formula & symmetry & functional & result \\
\hline
NiP2O7 & R-3 & r²SCAN+U & unit cell volume (hexagonal axes, 30 atoms) 348.0 Å³; volume per atom 11.60 Å³ \\
Cs2NaScI6 & Fm-3m & GGA-PBEsol & unit-cell volume 1666 Å³; number of formula units Z 4; volume per atom 41.64 Å³ \\
beta-NaFeO2-type magnesium silicon nitride & - & DFT-LDA & unit cell volume (16 atoms) 167.1 Å³ \\
FeVO3(OH) & Pmn2_1 & r²SCAN+U & unit cell volume (Z = 2) 136.9 Å³; volume per atom 9.780 Å³ \\
Bi4PdRh & P2/m & GGA-PBEsol & conventional cell volume (Z = 1) 142.6 Å³ \\
Mn2V3O8 & C2/m & r²SCAN+U & cell volume 285.5 Å³; number of atoms in the cell 26; volume per atom 10.98 Å³ \\
Zn2SnTeSe3 & Cm & HISS+SOC & unit cell volume (Z = 2) 379.2 Å³ \\
Au2ZnGeTe4 & I-42m & r²SCAN & conventional cell volume 481.5 Å³; number of formula units Z 2; volume per atom 30.09 Å³ \\
La2Pd6Al & P-3m1 & r²SCAN & unit cell volume 170.9 Å³; number of atoms in the cell 9 \\
Ti3Ir2NiGa3 & P-62m & GGA-PBEsol & conventional cell volume (Z = 1) 128.8 Å³; volume per atom 14.31 Å³ \\
PbSi6C & P-42m & DFT-LDA & unit-cell volume (8 atoms) 147.3 Å³ \\
Al3PNSb & P3m1 & PET-OMAD-S (machine-learned potential) & unit cell volume (12 atoms) 228.2 Å³ \\
Hf3Ti2N5 & C2/m & GGA-PBE & volume of the unit cell 220.0 Å³; number of atoms in the cell 20 \\
CsKCl & R3m & vdW-DF3-opt2 & conventional cell volume (hexagonal axes, Z = 3) 461.8 Å³; volume per atom 51.31 Å³ \\
Ir3RhCo4Al8 & P4/mmm & GGA-PBEsol & unit cell volume 198.4 Å³; number of formula units Z 1 \\
fcc lead & - & PBE0 & volume of the conventional unit cell (4 atoms) 123.4 Å³; volume per atom 30.86 Å³ \\
Pd2NiSn4 & R-3m & GGA-PBEsol & conventional cell volume (hexagonal axes) 417.7 Å³; number of atoms in the cell 21 \\
tetragonal thallium indium ditelluride & - & GGA-PBE & cell volume V (Z = 4) 549.0 Å³ \\
Pb2Sn2Se2TeS & P4/mmm & GGA-PBE & volume of the unit cell (8 atoms) 236.8 Å³ \\
LaSnO & P4/nmm & HSE & unit cell volume 139.8 Å³; number of formula units Z 2 \\
K2NbSbO6 & Fm-3m & SevenNet-0 (machine-learned potential) & unit cell volume (40 atoms) 528.9 Å³; volume per atom 13.22 Å³ \\
Cs2Cu2ZrTe4 & P1 & r²SCAN & unit cell volume 646.8 Å³; number of atoms in the cell 18 \\
B4SbAs3 & P-43m & DFT-LDA & conventional cell volume 114.0 Å³; number of formula units Z 1 \\
Ga5N2As3 & R3m & MACE-MPA-0 (machine-learned potential) & cell volume V (hexagonal axes, Z = 3) 558.9 Å³ \\
SiSe2 & C222 & PBEsol+D3(BJ) & volume of the unit cell (Z = 2) 136.4 Å³ \\
SrCaAg2O4 & C2/c & r²SCAN & volume of the unit cell 461.6 Å³; number of formula units Z 4 \\
Mg5CrRh6 & Immm & r²SCAN & unit cell volume (24 atoms) 347.5 Å³ \\
CdZnSb4 & P4_1 & r²SCAN+rVV10 & cell volume V 789.4 Å³; number of formula units Z 4 \\
LiMg5Ti12O30 & Amm2 & r²SCAN & conventional cell volume (96 atoms) 1090 Å³; volume per atom 11.35 Å³ \\
Hf2NbV6 & P-3m1 & GGA-PBE & conventional cell volume (18 atoms) 286.9 Å³; volume per atom 15.94 Å³ \\
CsLiCoF4 & P4/mmm & PET-OMat-S+D3(BJ) (machine-learned potential) & cell volume 115.5 Å³; number of formula units Z 1; volume per atom 16.50 Å³ \\
Hf3Rh2PdAl3 & P-62m & PET-OMat-S (machine-learned potential) & unit cell volume 154.7 Å³; number of atoms in the cell 9 \\